DFT results

DFT-r2SCAN predicts that Fe3Rh2Ir4 [C2/m] has a 3d-projected local density of states at the Fermi level per eV per iron atom of 0.55, a 4d-projected local density of states at the Fermi level per eV per rhodium atom of 0.65 and a 5d-projected local density of states at the Fermi level per eV per iridium atom of 0.69.

DFT-r2SCAN predicts that Nb6W2Mo [C2/m] has a 4d-projected local density of states at the Fermi level per eV per niobium atom of 0.92, a 5d-projected local density of states at the Fermi level per eV per tungsten atom of 0.59 and a 4d-projected local density of states at the Fermi level per eV per molybdenum atom of 0.56.

DFT-r2SCAN predicts that LuRhGe [Pnma] has a 5d-projected local density of states at the Fermi level per eV per lutetium atom of 0.37, a 4f-projected local density of states at the Fermi level per eV per lutetium atom of 0.002, a 4d-projected local density of states at the Fermi level per eV per rhodium atom of 0.33, a 4s-projected local density of states at the Fermi level per eV per germanium atom of 0.021 and a 4p-projected local density of states at the Fermi level per eV per germanium atom of 0.25.

r2SCAN+rVV10 gives Sc2HBr3 [C2/m] a 3d-projected local density of states at the Fermi level per eV per scandium atom of 0.68, a 1s-projected local density of states at the Fermi level per eV per hydrogen atom of 0.00 and a 4p-projected local density of states at the Fermi level per eV per bromine atom of 0.034.

DFT-r2SCAN predicts that Mg5PtZn4 [P4/mmm] has a 5d-projected local density of states at the Fermi level per eV per platinum atom of 0.19 and a 3d-projected local density of states at the Fermi level per eV per zinc atom of 0.004.